First-principles data

When cubic Cs2TeBr6(111) on a hexagonal BN(0001) substrate is calculated with r2SCAN+rVV10, the ideal work of separation is 0.28 J/m^2, the shortest interfacial contact distance is 3.45 angstrom and the interfacial dipole energy is 0.15 eV.

We ran r2SCAN+U+rVV10 on YFeAsO6 (P-1, No. 2) and found that its calculated lowest direct bandgap is 0.35 eV.

We ran r2SCAN+rVV10 on AsPO4 (P2_1/m, No. 11) and found that its formation energy relative to the convex hull is 23 meV atom⁻¹, its E_coh per atom is 4.89 eV/atom and its ρ_calc is 3.74 g cm⁻³.

When ZrZn (Pm-3m) is calculated with r2SCAN+SOC (remark: The undoped crystal's own electrons and holes change the coefficient by 10 μV/K or more up to 10²¹ per cm³ at 300 K, up to 10²¹ at 600 K and up to 10²¹ at 900 K, and the second set's often at heavier doping and lower temperature too. Those values hang on the overlap, and on giving electrons and holes the same relaxation time. HSE06 gives these bands no gap), the Seebeck coefficient at zero doping and T = 300 K is 19 μV K⁻¹, the Seebeck coefficient at zero doping and T = 600 K is 14 μV K⁻¹ and the Seebeck coefficient at zero doping and T = 900 K is 5 μV K⁻¹.

We ran r2SCAN on BaMgAu2Sn (I-4m2, No. 119) and found that its E_f is -0.67 eV/atom.

We ran r2SCAN+rVV10 shifted to the HSE06 gap on SbF3 (P4/nmm) and found that its direct absorption onset at α = 1 μm⁻¹ is 4.60 eV, its calculated energy difference ΔE (absorption onset minus band gap) is 0.00 eV, its direct absorption onset at α = 10 μm⁻¹ is 4.78 eV, its α_direct at λ = 589 nm is 0.00 per μm and its ideal solar cell efficiency η (thickness L = 0.5 μm, direct absorption) is 0.0 %.

We ran r2SCAN+rVV10 on RhPtBi6 (C2/m, No. 12) and found that its average Bader volume of Rh is 20.8 Å3, its average Bader volume of Pt is 24.6 Å3 and its average Bader volume of Bi is 30.8 Å3.

We ran r2SCAN on Ta3NbRh4In2 (Amm2, No. 38) and found that its electronic DOS in a window of about ±0.2 eV centered on the Fermi energy is 0.706 states/eV per atom.

When a tin-site vacancy in Cu2CdSnTeSe3 (Cm, No. 8) is calculated with r2SCAN+rVV10 with HSE06 band edges, the number of unpaired electrons in the -1 charge state is 1.

We ran r2SCAN and r2SCAN+rVV10 on SbBO3 (Cc) and found that its maximum Pockels coefficient r_max is 7.33 pm/V, its maximum n³r is 44.5 pm/V and its maximum n³r/ε with ε along the applied field is 6.87 pm/V.

When the (010) surface of Ca7NbSi2N9 (P21/m) (ending in Ca over 2 Ca, from the bulk band edges) is calculated with HSE06, the conduction band minimum below the vacuum level is -0.02 eV.

We ran r2SCAN+rVV10 on NaC10NF14 (P-1) and found that its stiffness coefficient c45 is 1.3 GPa, its stiffness coefficient c46 is 0.2 GPa and its stiffness coefficient c56 is 1.8 GPa.

When Ga on Zr's site next to N on O's site in monoclinic ZrO2 (P21/c) is calculated with HSE06 (remark: Ga_Zr–N_O(+6) may not be converged), the total magnetic moment in charge state +6 is 0 μ_B.

We ran LDA on ZnPbSSe (R3m, No. 160) and found that its calculated electronic band gap is 0.00 eV.

We ran r2SCAN on Sc8CN3S4 (R-3m, No. 166) and found that its ħω_p is 4.21 eV, its RMS Fermi velocity is 5.65 ×10⁵ m/s, its ρ0 × λ is 16.2 ×10⁻¹⁶ Ω m², its minimum plasma frequency is 3.27 eV, its maximum plasma frequency is 4.61 eV and its ρλ along the most favorable axis is 13.6 ×10⁻¹⁶ Ω m².

We ran v2-sregTM on Hf3ZrCN2 (R3m, No. 160) ([11-20] axis strained by +4.5%, remaining dimensions unchanged) and found that its electronic DOS in a window of about ±0.2 eV centered on the Fermi energy is 0.472 states/eV per atom.